Simulation summary

r2SCAN+rVV10 run on Au2Cs (space group Immm) finished: volume of the conventional unit cell (24 atoms) = 795.8 Å³
MACE-MPA-0 (machine-learned potential) run on FeMoHf2 (space group Fm-3m) finished: volume of the conventional unit cell (Z = 4) = 272.4 Å³, volume per atom = 17.03 Å³
DFT-r2SCAN run on CrMnRu2 (space group Amm2) finished: volume of the conventional unit cell (8 atoms) = 106.6 Å³, volume per atom = 13.32 Å³
DFT-r2SCAN run on Cu2BaSi (space group Pmmn) finished: volume of the conventional unit cell = 168.9 Å³, number of formula units Z = 2
DFT-r2SCAN run on MgCaGe2 (space group Cmmm) finished: volume of the conventional unit cell (Z = 14) = 1292 Å³, volume per atom = 23.07 Å³
DFT (LDA) run on AlGaB2P4 (space group Pm) finished: volume of the conventional unit cell = 123.7 Å³, number of formula units Z = 1, volume per atom = 15.46 Å³
DFT-PBEsol run on SnIr2Cr (space group Fm-3m) finished: volume of the conventional unit cell (Z = 4) = 244.1 Å³
DFT-PBE run on KCu2VSe4 (space group Ama2) finished: volume of the conventional unit cell (32 atoms) = 823.0 Å³
EAM (force field) run on PdNi (space group P-6m2) finished: volume of the conventional unit cell (2 atoms) = 26.54 Å³, volume per atom = 13.27 Å³
rVV10 run on cerium(III) oxide (Ce2O3) (space group P-3m1) finished: volume of the conventional unit cell = 78.85 Å³, number of atoms in the cell = 5, volume per atom = 15.77 Å³
DFT-PBEsol run on Rb6Fr2TeSe3 (space group Fmm2) finished: volume of the conventional unit cell (48 atoms) = 2216 Å³
DFT-r2SCAN run on chromium(III) sulfate (Cr2(SO4)3) (space group R-3) finished: volume of the conventional unit cell (hexagonal axes) = 1265 Å³, number of formula units Z = 6